Simulation summary

[HSE06] NbAl3 in P4/mmm: unit cell volume = 66.56 Å³, number of atoms in the cell = 4
[MACE-MPA-0 (machine-learned potential)] dimanganese boride in I4/mcm: unit cell volume (Z = 4) = 106.3 Å³
[WC] Sr6CaLa7 in Pm: unit-cell volume = 564.0 Å³, number of atoms in the cell = 14
[HSE06+D3] boron nitride in Pbam: unit cell volume = 93.92 Å³, number of formula units Z = 8